DFT results

We ran r2SCAN meta-GGA on Ba3Ge4Si2 (C2/m, No. 12) and found that its ε″ (interband, 3 eV) is 16 and its ε″ (interband, 5 eV) is 8.4.
We ran r2SCAN meta-GGA on Mg6IrAg2 (P-3m1, No. 164) and found that its ε″ (interband, 3 eV) is 7.5 and its ε″ (interband, 5 eV) is 2.7.
We ran r2SCAN meta-GGA on Ca2Ag2In (C2/c, No. 15) and found that its ε″ (interband, 3 eV) is 3.4 and its ε″ (interband, 5 eV) is 4.2.
When Hf6RhIr5 (C2/m, No. 12) is calculated with r2SCAN meta-GGA, the ε″ (interband, 3 eV) is 15 and the ε″ (interband, 5 eV) is 15.
We ran r2SCAN meta-GGA on La3Ge5 (P-62c, No. 190) and found that its ε″ (interband, 0.5 eV) is 42, its ε″ (interband, 0.75 eV) is 29, its ε″ (interband, 1 eV) is 20, its ε″ (interband, 1.25 eV) is 24, its ε″ (interband, 1.5 eV) is 32 and its ε″ (interband, 2 eV) is 21.
When Rh3Zn2Ga (P-3m1, No. 164) is calculated with r2SCAN meta-GGA, the ε″ (interband, 0.5 eV) is 24, the ε″ (interband, 0.75 eV) is 15, the ε″ (interband, 1 eV) is 13, the ε″ (interband, 1.25 eV) is 12, the ε″ (interband, 1.5 eV) is 12 and the ε″ (interband, 2 eV) is 14.
We ran r2SCAN meta-GGA on ScRhAgIn (F-43m, No. 216) and found that its ε″ (interband, 0.5 eV) is 65, its ε″ (interband, 0.75 eV) is 31, its ε″ (interband, 1 eV) is 11, its ε″ (interband, 1.25 eV) is 14, its ε″ (interband, 1.5 eV) is 17 and its ε″ (interband, 2 eV) is 10.
We ran r2SCAN meta-GGA on Sc6BiP2Se3 (C2/m) and found that its ε″ (interband, 0.5 eV) is 16, its ε″ (interband, 0.75 eV) is 33, its ε″ (interband, 1 eV) is 12, its ε″ (interband, 1.25 eV) is 7.7, its ε″ (interband, 1.5 eV) is 8.3 and its ε″ (interband, 2 eV) is 7.5.
We ran r²SCAN+rVV10 on Au3Bi5Sb (P31m, No. 157) and found that its ε″ (interband, 0.5 eV) is 70, its ε″ (interband, 0.75 eV) is 80, its ε″ (interband, 1 eV) is 81, its ε″ (interband, 1.25 eV) is 63, its ε″ (interband, 1.5 eV) is 36 and its ε″ (interband, 2 eV) is 22.
When delta-Ni5Ga3 is calculated with r2SCAN meta-GGA, the ε″ (interband, 3 eV) is 8.7 and the ε″ (interband, 5 eV) is 11.
When LaCoRuB2 (I-4m2, No. 119) is calculated with r2SCAN meta-GGA, the ε″ (interband, 0.5 eV) is 52, the ε″ (interband, 0.75 eV) is 26, the ε″ (interband, 1 eV) is 19, the ε″ (interband, 1.25 eV) is 15, the ε″ (interband, 1.5 eV) is 15 and the ε″ (interband, 2 eV) is 17.
When MgPdAg2 (P4/mmm) is calculated with r2SCAN meta-GGA, the ε″ (interband, 0.5 eV) is 48, the ε″ (interband, 0.75 eV) is 42, the ε″ (interband, 1 eV) is 31, the ε″ (interband, 1.25 eV) is 24, the ε″ (interband, 1.5 eV) is 21 and the ε″ (interband, 2 eV) is 7.5.
When Ta2RhPd6 (C2/m, No. 12) is calculated with r2SCAN meta-GGA, the ε″ (interband, 3 eV) is 23 and the ε″ (interband, 5 eV) is 8.8.
When Ba2Zn4In3Ge (P-4m2, No. 115) is calculated with r2SCAN meta-GGA, the ε″ (interband, 3 eV) is 14 and the ε″ (interband, 5 eV) is 5.4.
We ran r2SCAN meta-GGA on Au2SbTe (R-3m, No. 166) and found that its ε″ (interband, 3 eV) is 10 and its ε″ (interband, 5 eV) is 4.3.
When Mg4Pd5Bi4 (R3m, No. 160) is calculated with r2SCAN meta-GGA, the ε″ (interband, 3 eV) is 16 and the ε″ (interband, 5 eV) is 6.5.
When Nb4Ga2N (Pbam, No. 55) is calculated with r2SCAN meta-GGA, the ε″ (interband, 3 eV) is 18 and the ε″ (interband, 5 eV) is 11.
We ran r2SCAN meta-GGA on SrIrIn6 (P4/mmm, No. 123) and found that its ε″ (interband, 0.5 eV) is 64, its ε″ (interband, 0.75 eV) is 42, its ε″ (interband, 1 eV) is 29, its ε″ (interband, 1.25 eV) is 27, its ε″ (interband, 1.5 eV) is 15 and its ε″ (interband, 2 eV) is 22.
We ran r2SCAN meta-GGA on La3YAl4 (P4/mmm, No. 123) and found that its ε″ (interband, 3 eV) is 12 and its ε″ (interband, 5 eV) is 4.7.
When PrCdGa (P-62m, No. 189) is calculated with r2SCAN meta-GGA, the ε″ (interband, 0.5 eV) is 28, the ε″ (interband, 0.75 eV) is 38, the ε″ (interband, 1 eV) is 40, the ε″ (interband, 1.25 eV) is 37, the ε″ (interband, 1.5 eV) is 30 and the ε″ (interband, 2 eV) is 29.
We ran r2SCAN meta-GGA on ZrTi3Rh2 (P4mm) and found that its ε″ (interband, 0.5 eV) is 63, its ε″ (interband, 0.75 eV) is 63, its ε″ (interband, 1 eV) is 42, its ε″ (interband, 1.25 eV) is 36, its ε″ (interband, 1.5 eV) is 32 and its ε″ (interband, 2 eV) is 33.
When Pr3Ag4Sn4 (Immm, No. 71) is calculated with r2SCAN meta-GGA, the ε″ (interband, 0.5 eV) is 35, the ε″ (interband, 0.75 eV) is 20, the ε″ (interband, 1 eV) is 16, the ε″ (interband, 1.25 eV) is 19, the ε″ (interband, 1.5 eV) is 24 and the ε″ (interband, 2 eV) is 18.
We ran r2SCAN meta-GGA on BaZnGa (Imm2) and found that its ε″ (interband, 3 eV) is 15 and its ε″ (interband, 5 eV) is 3.6.
We ran r2SCAN meta-GGA on Sr2GaSn (P21/m, No. 11) and found that its ε″ (interband, 0.5 eV) is 3.0, its ε″ (interband, 0.75 eV) is 6.4, its ε″ (interband, 1 eV) is 7.9, its ε″ (interband, 1.25 eV) is 13, its ε″ (interband, 1.5 eV) is 12 and its ε″ (interband, 2 eV) is 18.